Simulation summary

[r2SCAN+rVV10] potassium cobalt selenide K2CoSe2 (Ibam): hole mass (along c) = 1.1 m_e, hole mass (along a) = 16 m_e
[r2SCAN+rVV10] KNa4I5 (Immm): hole mass (along a) = 1.5 m_e, hole mass (along b) = 2.0 m_e, hole mass (along c) = 3.1 m_e
[DFT (r2SCAN)] terbium silver selenide TbAgSe2 (I4_1md): hole mass (in the ab plane) = 0.34 m_e, hole mass (along c) = 3.8 m_e
[DFT (r2SCAN)] ordered Na0.5Li0.5NbSe2 (P-3m1): hole mass (in the ab plane) = 0.71 m_e, hole mass (along c) = 0.67 m_e
[r2SCAN+rVV10] rubidium potassium thallium bromide Rb2KTlBr4 (P2/m): hole mass (at 8° from c) = 2.6 m_e, hole mass (along b) = 4.2 m_e, hole mass (at 8° from the normal to the bc plane) = 5.4 m_e
[r2SCAN+rVV10] KCaAsCl6 (P312): hole mass (in the ab plane) = 16 m_e, hole mass (along c) = 5.3 m_e
[r2SCAN+U] manganese vanadium oxide MnVO3 (Cmcm): hole mass (along a) = 3.4 m_e, hole mass (along c) = 4.1 m_e
[r2SCAN+rVV10] C14H14Cl2N4Pb (P2/c): hole mass (along b) = 3.6 m_e, hole mass (at 3° from c) = 4.3 m_e, hole mass (at 3° from the normal to the bc plane) = 32 m_e
[r2SCAN+rVV10] RbMgP (P4/nmm): hole mass (in the ab plane) = 0.66 m_e, hole mass (along c) = 5.6 m_e